Computed values

compound; symmetry; system; theory; remark; result
(20-1) Cu2HgGeTeSe3 surface; Cm, monoclinic; -; DFT-r2SCAN; -; surface energy 0.39 J/m²
Ga6AlN7; I-4m2; -; DFT-r2SCAN; -; mean electron effective mass 0.20 electron masses
MgCo3Si7; R-3c; -; DFT-r2SCAN; -; resistivity times mean free path along worst axis 31.3 ×10⁻¹⁶ Ω m²
In4SeS3; R3m; -; a fit to the RPA's screening (on r2SCAN's bands); -; inverse range of the screening 1.19 Å⁻¹
β-Ga2O3; C2/m; Ti on Ga's site next to a vacancy of O; DFT-HSE06; -; "binding energy (positive if they attract) (Fermi level at the host's own trapped hole's level) -0.73 eV; binding energy (positive if they attract) (Fermi level at mid-gap) -0.73 eV; binding energy (positive if they attract) (Fermi level at the conduction band's bottom) -0.18 eV; binding energy (positive if they attract) (between neutral defects) -0.18 eV"
Li2TlAlSe4; I-4, tetragonal; (001) biaxial strain, ε = -2%; DFT-PBEsol; -; "lowest optical phonon at the zone centre (negative if imaginary) 51.87 cm⁻¹; mean electronic relative permittivity 6.774; long-wavelength refractive index (mean over directions) 2.603"
fluorite ceria; -; Sc-on-Ce substitution (Sc_Ce); DFT-HSE06; -; "metastable transition level above valence band (0/-1) 0.79 eV; metastable transition level below conduction band (0/-1) 2.73 eV"
Al(001) on SrVO3(110) (cubic perovskite structure); -; -; r2SCAN+rVV10; this method failed its lab check; "work of separation 1.44 J/m²; work of adhesion (at most twice the metal's surface energy) 1.44 J/m²; contact angle 78 degrees"